First-principles data

KCaUBr6 (P-31c, trigonal) by HSE06 -> theoretical smallest valence-to-conduction band separation at the same k-point 3.26 eV
Na2CeCdO4 (P2/m) by HSE06 -> theoretical smallest valence-to-conduction band separation at the same k-point 3.88 eV, theoretical band gap including spin-orbit coupling 3.81 eV